{"compound": "orthorhombic CaLaAgSe₂S", "space_group": "Cmcm, orthorhombic", "method": "r²SCAN+rVV10", "field gradient Vzz (La) [×10²¹ V/m²]": 2.93, "field gradient's asymmetry (La)": 0.00, "quadrupole coupling size (La) [MHz]": 14.6, "highest NQR line (La) [MHz]": 3.13, "field gradient Vzz (Se) [×10²¹ V/m²]": 12.2, "field gradient's asymmetry (Se)": 0.09}
{"compound": "tetragonal Mn₃Co₄Ga", "space_group": "I4/mmm, tetragonal", "method": "r2SCAN", "remark": "metallic, and in good metals electrons carry most of the heat", "bulk over shear modulus": 1.71, "longitudinal sound speed [km/s]": 6.42, "transverse sound speed [km/s]": 3.68, "mean sound speed [km/s]": 4.09, "Debye temperature [K]": 540, "minimum lattice thermal conductivity [W/(m K)]": 1.5}
{"compound": "trigonal FeAg₂Cu₃Sn₆", "space_group": "P3m1, trigonal", "method": "MVS", "density of states within about 0.4 eV of the Fermi level [states/eV per atom]": 0.456, "spin polarisation near the Fermi level [%]": -27.74, "largest spin moment on one atom [μB]": 2.809}
{"compound": "monoclinic Y₄CuAg₃Sn₂", "space_group": "Cm, monoclinic", "method": "HISS", "remark": "doubtful: the cell and its end members may not have kept one structure", "energy of mixing from Y2Cu2Sn and Y2Ag2Sn in the Cmmm structure [meV/atom]": 8.068}
{"compound": "tetragonal CaCuSi₃", "space_group": "I4mm, tetragonal", "method": "r2SCAN", "mean Bader charge (Ca) [e]": 1.41, "mean Bader charge (Cu) [e]": -0.54, "mean Bader charge (Si) [e]": -0.29}
{"compound": "Ag3PtF7", "space_group": "Cm", "method": "r2SCAN", "remark": "signs depend on the cell's orientation", "electrons' part of the Pockels coefficient (r31) [pm/V]": 2.94, "electrons' part of the Pockels coefficient (r53) [pm/V]": 3.15, "electrons' part of the Pockels coefficient (r33) [pm/V]": -1.48, "electrons' part of the Pockels coefficient (r51) [pm/V]": -1.44, "electrons' part of the Pockels coefficient (r13) [pm/V]": -1.58, "electrons' part of the Pockels coefficient (r62) [pm/V]": 0.03}
{"compound": "Hf6N", "space_group": "P-31m", "method": "r2SCAN", "mean phonon frequency (Hf) [cm-1]": 119, "mean phonon frequency (N) [cm-1]": 482}
{"compound": "cubic Gd₂Ti₂O₇", "space_group": "Fd3̄m, cubic", "observed": "Gd2Ti2O7 (Fd-3m): refractive index = 2.34 (film, approximate)", "method": "PBEsol", "remark": "has imaginary modes", "electronic permittivity": 6.24, "refractive index": 2.50, "birefringence": 0.000, "reflectance below the gap": 0.183, "electronic polarisability [Å³ per formula unit]": 19.7, "highest polar longitudinal frequency [cm-1]": 687}
{"compound": "Al6P2As3Sb", "space_group": "Pmm2", "system": "neutral As vacancy (site 2 of 3), 24-atom cell, from the pure elements", "method": "LDA", "remark": "doubtful: it includes the strain energy of another functional's geometry", "formation energy [eV]": 3.82}
{"compound": "rock-salt HgTe", "space_group": "Fm3̄m, cubic", "method": "r²SCAN+rVV10", "magnetic moment [μB per atom]": 0.00}
{"compound": "monoclinic SrBi₂O₄", "space_group": "C2/m, monoclinic", "system": "negative charge carriers (e⁻)", "method": "HSE06+SOC", "Seebeck coefficient at 300 K (doping 1e+18 per cm³) [μV/K]": -527, "Seebeck coefficient at 300 K (doping 1e+19 per cm³) [μV/K]": -331, "Seebeck coefficient at 300 K (doping 1e+20 per cm³) [μV/K]": -147, "Seebeck coefficient at 300 K (doping 1e+21 per cm³) [μV/K]": -22}
{"compound": "monoclinic Y₄Ru₂In₅", "space_group": "P2/m, monoclinic", "method": "r2SCAN", "resistivity times mean free path along worst axis [×10⁻¹⁶ Ω m²]": 27.7}
{"compound": "amorphous C34Si29H19N18 at 2.584 g/cm³", "method": "r²SCAN+rVV10", "remark": "a learned potential made the glass; this method failed its lab check; its conductivities tend to be low", "Allen-Feldman thermal conductivity at 300 K [W/(m K)]": 1.21, "thermal diffusivity at 300 K [mm²/s]": 0.597}
{"compound": "orthorhombic Ba₃Au₃C₁₆", "space_group": "Pmm2, orthorhombic", "method": "r²SCAN+rVV10", "shear modulus [GPa]": 64, "Young's modulus [GPa]": 158}
{"compound": "orthorhombic Ag₂SnTe₃", "space_group": "Cmc2₁, orthorhombic", "method": "r²SCAN+rVV10", "non-polar reference's energy above the crystal [meV/atom]": 94.6}
{"compound": "orthorhombic Ba₆PtCu(1 0 2)", "space_group": "Amm2, orthorhombic", "method": "r2SCAN", "remark": "perhaps lowered by a distortion", "surface energy [J/m²]": 0.31}